[r²SCAN] intermetallic CaPd4AuSn2 [R-3m]: Fermi-level density of states = 0.35 per eV per atom
[r²SCAN] ZrMn6GaGe5 [P-6m2]: Fermi-level density of states = 0.23 per eV per atom
[r²SCAN] trigonal barium disilicide [P-3m1]: Fermi-level density of states = 0.28 per eV per atom
[r²SCAN] MoFe2Ni [I-4m2]: Fermi-level density of states = 0.59 per eV per atom
[r²SCAN] Y6Au2C (yttrium gold carbide) [P21/c]: Fermi-level density of states = 1.13 per eV per atom
[r²SCAN] SrPt8P2 [C2/m]: Fermi-level density of states = 0.43 per eV per atom
[r2SCAN+rVV10] MnTi2Te6 (manganese titanium telluride) [C2/m]: Fermi-level density of states = 0.34 per eV per atom
[r²SCAN] Na3Sr2PdO6 [C2/m]: Fermi-level density of states = 0.53 per eV per atom
[r²SCAN] intermetallic YZrRu [P-62m]: Fermi-level density of states = 1.11 per eV per atom
[r²SCAN] intermetallic Ba6Sr2RhAu [Fm-3m]: Fermi-level density of states = 0.76 per eV per atom
[r²SCAN] ZrFe4B (zirconium iron boride) [P6/mmm]: Fermi-level density of states = 0.53 per eV per atom
[r²SCAN] YScO2 [R-3m]: Fermi-level density of states = 0.16 per eV per atom
[r²SCAN] UPH [P-6m2]: Fermi-level density of states = 0.060 per eV per atom
[r²SCAN] intermetallic BaMgAu4Sn2 [R-3m]: Fermi-level density of states = 0.32 per eV per atom
[r²SCAN] Y2PtSi2 (yttrium platinum silicide) [C2/m]: Fermi-level density of states = 0.49 per eV per atom
[r²SCAN] YScZr2P4 (yttrium scandium zirconium phosphide) [P2/m]: Fermi-level density of states = 0.40 per eV per atom